Computed values

| Formula | Symmetry | Method | Result |
|---|---|---|---|
| Zn4TeO3 | P-43m | PET-OMAD-S (machine-learned potential) | unit cell volume (Z = 1) 119.4 Å³ |
| Zr2Mo2C3 | C2/m | r2SCAN meta-GGA | unit cell volume 184.1 Å³; number of formula units Z 2 |
| Zn6InBi | R-3m | DFT (PBE) | cell volume V (hexagonal axes, Z = 3) 479.2 Å³ |
| InSb | - | DFT (PBEsol) | unit cell volume (Z = 4) 276.2 Å³ |
| Na2B8O13 | P21/c | DFT-LDA | unit cell volume (92 atoms) 912.6 Å³ |
| 1T-PtSe2 | P-3m1 | PBE+D3(BJ) | cell volume 59.25 Å³; number of atoms in the cell 3 |
| BiGaTeO6 | P312 | r2SCAN meta-GGA | volume of the conventional unit cell (Z = 1) 115.6 Å³; volume per atom 12.85 Å³ |
| TmMn2Ge2 | I4/mmm | DFT (PBEsol) | volume of the conventional unit cell (10 atoms) 161.0 Å³ |
| Ag2Al | C2/m | HSE06 hybrid DFT | unit cell volume (12 atoms) 202.5 Å³ |
| Cs2LuScS4 | P-3m1 | r2SCAN+rVV10 | conventional cell volume (8 atoms) 210.8 Å³ |
| Ta2Nb3P5 | Immm | DFT (PBEsol) | volume of the unit cell 319.4 Å³; number of formula units Z 2 |
| Ca3BrCl5 | Amm2 | PET-OMat-S (machine-learned potential) | volume of the conventional unit cell 457.2 Å³; number of atoms in the cell 18; volume per atom 25.40 Å³ |
| TiNb3Sn2B2 | P3m1 | r2SCAN meta-GGA | unit cell volume (8 atoms) 130.1 Å³ |
| SnSe | Pm-3m | r2SCAN meta-GGA | cell volume 49.38 Å³; number of atoms in the cell 2 |
| Tl2O3 | Ia-3 | DFT (PBE) | volume of the unit cell 1246 Å³; number of formula units Z 16; volume per atom 15.58 Å³ |
| Rb2CdThSe4 | P2/m | DFT (PBEsol) | conventional cell volume 243.9 Å³; number of atoms in the cell 8; volume per atom 30.49 Å³ |